DFT results

N3ScTi2 (Immm, orthorhombic)
functional: DFT (r2SCAN)
magnetic moment: 0.00 μB per atom